Within MACE-MPA-0 (machine-learned potential), a neutral Te-on-S antisite (Te_S) (site 2 of 5) in Mo3ZrS5Te3 [P3m1] (36-atom supercell, elemental reference states) (remark: doubtful: it includes the strain energy of another functional's geometry) is found to have a defect formation energy of 0.9 eV.

Within DFT-r2SCAN, TiSi3C4 [Amm2] is found to have a lowest zone-center optical phonon frequency (negative if imaginary) of 199.2 cm^-1.

Within r2SCAN+rVV10, amorphous La32Lu30Al20Hf18 oxide (remark: a learned potential made the glass; this method failed its lab check; its conductivities tend to be low) is found to have an Allen–Feldman thermal conductivity κAF at T = 100 K of 0.383 W/(m K), an Allen–Feldman thermal conductivity κAF at T = 150 K of 0.517 W/(m K), an Allen–Feldman thermal conductivity κAF at T = 200 K of 0.613 W/(m K), an Allen–Feldman thermal conductivity κAF at T = 250 K of 0.681 W/(m K), an Allen–Feldman thermal conductivity κAF at T = 400 K of 0.784 W/(m K) and an Allen–Feldman thermal conductivity κAF at T = 500 K of 0.815 W/(m K).

PdCu8 [I4/mmm] was studied in phonons alone in r2SCAN, at 300 K, where its mean free path of conduction electrons at room temperature with the r2SCAN meta-GGA equals 40.6 nm.